DFT results

With PET-MAD, harmonic, at constant volume, on a structure that the potential relaxed and DFT didn't, we obtain for CoSnNbO6 (P321) a harmonic heat capacity at 298 K by a learned potential of 164.7 J/(mol K). With a learned potential, harmonic, at constant volume, without any electrons' part, on a structure that the potential relaxed and DFT didn't, we obtain for orthorhombic Al₅Ge₃ (Cmcm) a harmonic heat capacity at 298 K by a learned potential of 184.0 J/(mol K). With PET-MAD, harmonic, at constant volume, on a structure that the potential relaxed and DFT didn't, we obtain for monoclinic SnLa₂O₅ (C2/m) a harmonic heat capacity at 298 K by a learned potential of 164.8 J/(mol K). With PET-MAD, harmonic, at constant volume, on a structure that the potential relaxed and DFT didn't, we obtain for trigonal Ag₃LaSb₂ (P-3m1) a harmonic heat capacity at 298 K by a learned potential of 147.0 J/(mol K). With a learned potential, harmonic, at constant volume, without any electrons' part, on a structure that the potential relaxed and DFT didn't, we obtain for trigonal Cd₁₂Mg₃Sr₆As₁₄ (P-3) (element: Mg) a harmonic heat capacity at 298 K by a learned potential of 840 J/(mol K). With a learned potential, harmonic, at constant volume, without any electrons' part, on a structure that the potential relaxed and DFT didn't, we obtain for Ba5SbI4 (I4/m) a harmonic heat capacity at 298 K by a learned potential of 246 J/(mol K). Calculations on orthorhombic NiTcSi₂ (Ibam) with PET-MAD, harmonic, at constant volume, on a structure that the potential relaxed and DFT didn't yield a harmonic heat capacity at 298 K by a learned potential of 86.8 J/(mol K). Calculations on orthorhombic Zn₅Au₃La (Pnma) with PET-MAD, harmonic, at constant volume, on a structure that the potential relaxed and DFT didn't yield a harmonic heat capacity at 298 K by a learned potential of 218.7 J/(mol K).